Simulation summary

BaYAuTe₃ in Pnma
functional: r2SCAN with spin–orbit coupling
valence-band spin splitting: 0.00 meV
VB spin-splitting coefficient α: 0.00 eV Å
magnitude of the conduction-band spin splitting: 0.00 meV
spin-splitting coefficient αCB: 0.00 eV Å

CsBiF6 in R-3
functional: r2SCAN with spin–orbit coupling
valence-band spin splitting: 0.00 meV
VB spin-splitting coefficient α: 0.00 eV Å
magnitude of the conduction-band spin splitting: 0.00 meV
spin-splitting coefficient αCB: 0.00 eV Å